Simulation summary

Calculations on a Taᵢ center in M-type LuTaO₄ with r2SCAN with HSE06 band edges yield a transition level ε(1+/0) measured from the VBM of 4.31 eV, a transition level ε(1+/0) measured down from the CBM of 1.41 eV, a transition level ε(0/1-) measured from the VBM of 4.65 eV and a transition level ε(0/1-) measured down from the CBM of 1.07 eV.

Calculations on the Be_C-Hᵢ complex in cubic diamond (C) with DFT-r2SCAN (remark: at or just beyond a band edge in HSE06) yield a transition level ε(1+/0) measured from the VBM of -0.27 eV.